Computed values

| Crystal | Space group | Functional | Result |
|---|---|---|---|
| RbNa2SnF8 | P2/m | DFT-r2SCAN | hole eff. mass (6° from [101]) 42 m_0 |
| Mo2MgCuBa2F14 | C2/c | r²SCAN+U | effective mass of holes at 19° to the bc-plane normal 35 m_0 |
| In2MgCu2S5 | Cm | DFT-r2SCAN | effective hole mass parallel to b 0.32 m_0; hole effective mass along the c axis 2.2 m_0 |
| Ti4InTe8 | R3m | r²SCAN+rVV10 | hole eff. mass (ab plane) 17 m_0; hole effective mass along the c axis 24 m_0 |